Simulation summary

When the (0001) surface of rhombohedral Sc7As4Te3 (R-3m) is calculated with DFT-PBEsol, the WF is 4.6 eV. When the (103) surface of LaFeRhGe2 (I-4m2) (ending in half a plane of Fe over Ge) is calculated with DFT-r2SCAN, the WF is 3.8 eV. When the (10-11) surface of hcp Re (P63/mmc) (ending in Re over Re) is calculated with DFT-r2SCAN, the WF is 5.0 eV. Measurements on the (10-11) surface of Re (P63/mmc) find a work function of 5.36 eV ((10-11) face, clean, annealed below 800 K, second of two surface structures; flat facet may raise measured value, probe-hole field emission). We ran DFT-r2SCAN on the (20-21) surface of hexagonal BaPt5 (P6/mmm) and found that its WF is 4.0 eV. We ran DFT-r2SCAN on the (1 3 1) surface of orthorhombic YMgB4 (Cmmm) and found that its WF is 3.5 eV. We ran DFT-r2SCAN on the (1 1 1) surface of cubic Sc3AlO (Pm-3m) (Sc3Al-terminated, with O beneath) and found that its WF is 3.8 eV. We ran DFT-r2SCAN on the (0 0 1) surface of monoclinic Ti4Ta2C5 (C2/m) (terminated by a half layer of C, with Ti2Ta beneath) and found that its WF is 5.1 eV. When the (0 1 0) surface of orthorhombic Ba2Cu3O5 (Immm) (3.9 Å slab) is calculated with BEEF-vdW, the WF is 2.9 eV. We ran r²SCAN+rVV10 on the (0 0 1) surface of tetragonal Ag2ZnSn (P4/mmm) and found that its WF is 4.5 eV. When the (310) surface of Ti2WAl (Fm-3m) is calculated with DFT-r2SCAN, the WF is 3.8 eV. We ran DFT-r2SCAN on the (01-12) surface of trigonal tin ditelluride (P-3m1) and found that its WF is 5.4 eV. We ran DFT-r2SCAN on the (112) surface of ThRu2SiC (Cmcm) and found that its WF is 3.9 eV. When the (10-10) surface of trigonal Ba5Cr5O14 (P-3m1) (Ba2CrO2-terminated, with O beneath) is calculated with DFT-r2SCAN, the WF is 3.0 eV. We ran DFT-r2SCAN on the (1 0 0) surface of tetragonal FeNi6 (I4/mmm) (4.9 Å slab) (remark: doubtful: the cells may differ in a second way, such as a distortion that only some of them made, so their differences needn't come from the stated change) and found that its WF is 4.3 eV. We ran WC on the (1 1 0) surface of cubic TiPdNiSn (F-43m) (6.6 Å slab) and found that its WF is 4.3 eV. When a nanosheet of trigonal silicon telluride (P-31m) (2 monolayers) is calculated with r²SCAN+rVV10, the WF is 4.7 eV.